Calculated properties

Au5Pb (R32, rhombohedral) was studied in OFR2, where its conventional cell volume (hexagonal axes) equals 337.1 Å³, its number of atoms in the cell equals 18 and its volume per atom equals 18.73 Å³. Within r2SCAN+rVV10, C3N4 (R3m, rhombohedral) is found to have a conventional cell volume (hexagonal axes) of 411.2 Å³ and a number of atoms in the cell of 42. KMo3S3 (P63/m) was studied in r2SCAN+rVV10, where its conventional cell volume (14 atoms) equals 289.7 Å³. beta-VTeO4 (P21/c) was studied in r2SCAN+U, where its conventional cell volume equals 325.2 Å³ and its number of formula units Z equals 4.